DFT results

At the RPBE level, the (111) surface of MnAl2Si (space group P42/mnm) (slab: large) shows a RPBE ΔE_ads(*O) of -1.46 eV.